Simulation summary

crystal  symmetry  case  theory  remark  γel [mJ/(mol K²)]  lab value
MoPt2  Immm  -  PBEsol+DMFT  -  4.695  -
PdCo7  No. 187  (10-10)-plane biaxial strain: -0.5%  PBEsol+DMFT  -  132.32  -
Co3Si  No. 194  +2% strain applied along the [0001] axis  PBEsol+DMFT  -  20.080  -
Co4IrNi3  No. 21  -  PBEsol+DMFT  -  144.16  -
VWZr2S8  No. 25  -  PBEsol+DMFT  -  50.16  -
AlNb3  No. 123  [110]–[001] shear strain: +1.5%  PBEsol+DMFT  -  7.508  unstrained AlNb3 (A15, Pm-3n): Sommerfeld coefficient 36 mJ/(mol K²)
GaMn3  No. 194  -  PBEsol+DMFT  not the ground state  81.36  GaMn3 (tetragonal DO22, I4/mmm): Sommerfeld coefficient 19 mJ/(mol K²) (polycrystal, fit below 5 K, low-temperature specific heat)
GaTi2C  No. 166  -  PBEsol+DMFT  -  3.528  -
Al2RhFe  No. 123  -  PBEsol+DMFT  -  11.388  -
In4IrCoSr2  No. 38  -  PBEsol+DMFT  -  20.432  -
Pd2Ni  I4/mmm  +3% uniaxial strain along [001]  PBEsol+DMFT  -  33.69  -
Pt2Co  No. 189  -  PBEsol+DMFT  -  43.20  -
Pd2P  No. 225  -  PBEsol+DMFT  -  4.440  -
NbTiO4  No. 119  +1% strain applied along the [001] axis  PBEsol+DMFT  -  92.10  -
VRhPtZn  I-4m2  -  PBEsol+DMFT  -  13.564  -
RuIr3Se8  No. 148  -  PBEsol+DMFT  -  26.15  -